First-principles data

* BaCu2Si2 (space group I4/mmm, tetragonal): r²SCAN absorptive part of the interband relative permittivity at 0.5 eV 22, absorptive part of the interband relative permittivity at 0.75 eV 12, absorptive part of the interband relative permittivity at 1 eV 11, absorptive part of the interband relative permittivity at 1.25 eV 11, absorptive part of the interband relative permittivity at 1.5 eV 11, absorptive part of the interband relative permittivity at 2 eV 10
* Zr5C4 (space group R-3m, rhombohedral): r²SCAN (remark: elastically unstable) C11 368 GPa, C12 103 GPa, C13 81.8 GPa, C33 316 GPa, C44 -28.6 GPa, C14 -38.3 GPa